Crystal & Space group & Method & Remark & Result \\
\hline
Hg2SCN & #2 & r2SCAN+D4 & - & total magnetic moment 0.00 μB/formula unit \\
Zr6Co5Rh & Cmmm & r2SCAN & - & net magnetic moment per formula unit 5.83 μB \\
CoAlGe & P4/nmm & r2SCAN & other calculations of this phase find no net moment & magnetic moment per formula unit 0.57 μB \\
Zr5Si3C & #193 & r2SCAN & - & total spin moment 0.00 μB/formula unit \\
Lu2Ba3O6 & #139 & HSE06 & - & total magnetic moment per formula unit 0.00 μB \\
MoCu4O5 & #90 & r2SCAN & - & net moment 0.00 μB per formula unit \\
PtBi2O2Br4 & #11 & r2SCAN+rVV10 & - & net moment per formula unit 0.00 μB \\
IrSi29N40 & #1 & r2SCAN & the magnetic order is undecided & total spin moment 1.00 μB per formula unit \\
Co2Pd2Pt & I4mm & LDA & another spin order may be lower & total magnetic moment per formula unit 4.14 μB \\
A-site-ordered perovskite Co2LaBaO6 & - & r2SCAN+U & - & total spin moment per formula unit 0.00 μB \\
Cu4V4NbP4 & #87 & PBE & - & total magnetic moment 0.05 μB/formula unit \\
Hf4CS & Pnma & r2SCAN & - & magnetic moment per formula unit 0.00 μB \\